Simulation summary

crystal	space group	system	method	remark	result
PtGaSe3 (platinum gallium selenide)	P-3m1, #164	-	r2SCAN+rVV10	-	net magnetic moment μ 0.0 μB per atom
Rb2Ag2SiS4	C2/c, #15	-	r2SCAN+rVV10	-	E_hull 0.0 meV/atom; E_coh 3.71 eV/atom; calculated density 3.96 g/cc
CeBiOS2	P4/nmm, #129	at 300 K	r2SCAN+rVV10	metallic, and in good metals electrons carry most of the heat; the lattice part leaves out scattering by electrons, so may be too high	lattice thermal conductivity 3.1 W/(m·K); phonon thermal conductivity of the isotopically pure crystal 3.1 W/(m·K); lattice thermal conductivity at a crystallite size of 100 nm 2.8 W/(m·K); lattice heat diffusivity 1.7 mm²/s; isochoric heat capacity Cv 1.76 MJ/(m³ K); heat-capacity-weighted anharmonic phonon linewidth as a percentage of frequency 4.9
Ca2HoZn3 intermetallic	P4/mmm, #123	(103) face	r²SCAN	-	surface formation energy 0.9 J/m^2
BiSbS	C2/m	-	r²SCAN	-	volume per atom 29 Å³/atom
MnSc2TeO8(010)	Cmmm, #65	outermost layer 2 O, subsurface MnSc2TeO4, from the bulk band edges	HSE	-	conduction band minimum below the vacuum level 6.2 eV
Sc4Te4Se	I4/m, #87	-	r²SCAN	-	compression modulus 55 GPa
ordered InP0.75As0.25	R-3m, #166	-	HSE	-	density of states within about 0.2 eV of the Fermi energy 0.344 states/eV per atom; G_VRH 39.86 GPa; Young's modulus (Voigt–Reuss–Hill average) 103.0 GPa; C11 133.8 GPa; C12 59.25 GPa; C13 56.85 GPa